Simulation summary

| Crystal | Theory | Remark | Electronic dielectric constant | Static dielectric constant |
|---|---|---|---|---|
| amorphous Ga-Zn-In-O (cation ratio Ga:Zn:In = 50:27:23) | r²SCAN+rVV10 | a learned potential made the glass | 3.95 | 14.5 |
| amorphous Si-Al-O-N (cation ratio Si:Al = 95:5, N/(N+O) = 0.85) | r²SCAN+rVV10 | a learned potential made the glass | 3.82 | 8.09 |
| amorphous In-Sn-Ga-O (cation ratio In:Sn:Ga = 60:35:5) | r²SCAN+rVV10 | a learned potential made the glass | 4.33 | 15.5 |
| amorphous Ge–Sb–Te–Se (22 at.% Ge, 5 at.% Sb, 49 at.% Te and 24 at.% Se) | r²SCAN+rVV10 | a learned potential made the glass | 12.1 | 21.4 |
| amorphous Si59B41 oxide | r²SCAN+rVV10 | a learned potential made the glass; the cells have voids | 2.14 | 3.62 |
| amorphous Si-B-O-N (cation ratio Si:B = 72:28, N/(N+O) = 0.51) | r²SCAN+rVV10 | a learned potential made the glass | 3.04 | 5.78 |
| amorphous Sn-Ga-In-O (cation ratio Sn:Ga:In = 34:33:33) | r²SCAN+rVV10 | a learned potential made the glass | 4.16 | 14.5 |
| amorphous Si-Ca-B-O-N (cation ratio Si:Ca:B = 62:26:12, N/(N+O) = 0.41) | r²SCAN+rVV10 | a learned potential made the glass | 3.12 | 8.96 |